{"compound": "orthorhombic Li2O2Pd", "space_group": "Immm, no. 71", "system": "Mg-for-Li substitution (Mg_Li)", "method": "DD-RSH-CAM", "remark": "further charges may be stable", "(+/0) CTL above the VBM [eV]": 3.07, "(+/0) CTL below the CBM [eV]": 1.78}